{"compound": "Na2 O2 S1 Ti1", "space_group": "#15", "method": "DFT (r2SCAN)", "formation energy [eV/atom]": -2.29}
{"compound": "Sc2Pd2Ag", "space_group": "C2/c", "method": "DFT (r2SCAN)", "formation energy [eV/atom]": -0.64}